DFT results

When ordered Hf0.5Ti1.5N (P-3m1) is calculated with DFT (r2SCAN), the abs. cross section per particle volume (small sphere in water, 400–700 nm) is 16 μm²/μm³ and the abs. cross section per particle volume (small sphere in water, 700–1350 nm) is 6.0 μm²/μm³.

When AlPtSrBa (R3m) is calculated with r²SCAN+rVV10, the abs. cross section per particle volume (small sphere in water, 400–700 nm) is 42 μm²/μm³ and the abs. cross section per particle volume (small sphere in water, 700–1350 nm) is 8.0 μm²/μm³.

We ran DFT (r2SCAN) on Ga8InMg2 (P4/mmm) and found that its abs. cross section per particle volume (small sphere in water, 400–700 nm) is 4.4 μm²/μm³ and its abs. cross section per particle volume (small sphere in water, 700–1350 nm) is 1.3 μm²/μm³.

We ran DFT (r2SCAN) on PtFeHf2 (P4/mmm) and found that its abs. cross section per particle volume (small sphere in water, 400–700 nm) is 16 μm²/μm³ and its abs. cross section per particle volume (small sphere in water, 700–1350 nm) is 7.0 μm²/μm³.

When MgGe2 (R-3m) is calculated with DFT (r2SCAN), the abs. cross section per particle volume (small sphere in water, 400–700 nm) is 6.9 μm²/μm³ and the abs. cross section per particle volume (small sphere in water, 700–1350 nm) is 5.4 μm²/μm³.

When CuPt2Hf (Pmmn) is calculated with DFT (r2SCAN), the abs. cross section per particle volume (small sphere in water, 400–700 nm) is 13 μm²/μm³ and the abs. cross section per particle volume (small sphere in water, 700–1350 nm) is 5.0 μm²/μm³.

We ran DFT (r2SCAN) on Sn3BaGe (Cm) and found that its abs. cross section per particle volume (small sphere in water, 400–700 nm) is 13 μm²/μm³ and its abs. cross section per particle volume (small sphere in water, 700–1350 nm) is 3.6 μm²/μm³.

When Au4La2GeSi3 (P-4m2) is calculated with DFT (r2SCAN), the abs. cross section per particle volume (small sphere in water, 400–700 nm) is 14 μm²/μm³ and the abs. cross section per particle volume (small sphere in water, 700–1350 nm) is 7.0 μm²/μm³.

We ran DFT (r2SCAN) on Sc8As4PS3 (R-3m) and found that its abs. cross section per particle volume (small sphere in water, 400–700 nm) is 13 μm²/μm³ and its abs. cross section per particle volume (small sphere in water, 700–1350 nm) is 15 μm²/μm³.

We ran DFT (r2SCAN) on Zr2HfScP4 (P2/m) and found that its abs. cross section per particle volume (small sphere in water, 400–700 nm) is 18 μm²/μm³ and its abs. cross section per particle volume (small sphere in water, 700–1350 nm) is 12 μm²/μm³.

When Sn3Pt4PdSr2 (P-4m2) is calculated with DFT (r2SCAN), the abs. cross section per particle volume (small sphere in water, 400–700 nm) is 26 μm²/μm³ and the abs. cross section per particle volume (small sphere in water, 700–1350 nm) is 6.6 μm²/μm³.

When CrWSi2 (P4mm) is calculated with DFT (r2SCAN), the abs. cross section per particle volume (small sphere in water, 400–700 nm) is 11 μm²/μm³ and the abs. cross section per particle volume (small sphere in water, 700–1350 nm) is 3.8 μm²/μm³.

We ran DFT (r2SCAN) on ScY2P2 (P4/mbm) and found that its abs. cross section per particle volume (small sphere in water, 400–700 nm) is 12 μm²/μm³ and its abs. cross section per particle volume (small sphere in water, 700–1350 nm) is 6.9 μm²/μm³.

When HfNbAu6 (C2/m) is calculated with DFT (r2SCAN), the abs. cross section per particle volume (small sphere in water, 400–700 nm) is 15 μm²/μm³ and the abs. cross section per particle volume (small sphere in water, 700–1350 nm) is 5.9 μm²/μm³.

When AlSc4Ge7 (I-4m2) is calculated with DFT (r2SCAN), the abs. cross section per particle volume (small sphere in water, 400–700 nm) is 14 μm²/μm³ and the abs. cross section per particle volume (small sphere in water, 700–1350 nm) is 5.1 μm²/μm³.

We ran DFT (r2SCAN) on TiIn3Sc3S8 (R-3m) and found that its abs. cross section per particle volume (small sphere in water, 400–700 nm) is 7.9 μm²/μm³ and its abs. cross section per particle volume (small sphere in water, 700–1350 nm) is 2.4 μm²/μm³.

When AuCoLa2 (R-3m) is calculated with DFT (r2SCAN), the abs. cross section per particle volume (small sphere in water, 400–700 nm) is 18 μm²/μm³ and the abs. cross section per particle volume (small sphere in water, 700–1350 nm) is 4.0 μm²/μm³.

We ran DFT (r2SCAN) on AlCuPdRh (F-43m) and found that its abs. cross section per particle volume (small sphere in water, 400–700 nm) is 17 μm²/μm³ and its abs. cross section per particle volume (small sphere in water, 700–1350 nm) is 5.4 μm²/μm³.

When InAu2Ba2 (Cmmm) is calculated with DFT (r2SCAN), the abs. cross section per particle volume (small sphere in water, 400–700 nm) is 25 μm²/μm³ and the abs. cross section per particle volume (small sphere in water, 700–1350 nm) is 10 μm²/μm³.

When AlGaPtRu (F-43m) is calculated with DFT (r2SCAN), the abs. cross section per particle volume (small sphere in water, 400–700 nm) is 17 μm²/μm³ and the abs. cross section per particle volume (small sphere in water, 700–1350 nm) is 6.8 μm²/μm³.

We ran DFT (r2SCAN) on Ta4Rh5Zn (P4/mmm) and found that its abs. cross section per particle volume (small sphere in water, 400–700 nm) is 12 μm²/μm³ and its abs. cross section per particle volume (small sphere in water, 700–1350 nm) is 5.8 μm²/μm³.

When SnZnYb (P63mc) is calculated with DFT (r2SCAN), the abs. cross section per particle volume (small sphere in water, 400–700 nm) is 9.3 μm²/μm³ and the abs. cross section per particle volume (small sphere in water, 700–1350 nm) is 4.6 μm²/μm³.

We ran DFT (r2SCAN) on MgPd7Se2 (I4/mmm) and found that its abs. cross section per particle volume (small sphere in water, 400–700 nm) is 18 μm²/μm³ and its abs. cross section per particle volume (small sphere in water, 700–1350 nm) is 4.4 μm²/μm³.

We ran DFT (r2SCAN) on Cu3PtSc4 (P4/mmm) and found that its abs. cross section per particle volume (small sphere in water, 400–700 nm) is 28 μm²/μm³ and its abs. cross section per particle volume (small sphere in water, 700–1350 nm) is 8.3 μm²/μm³.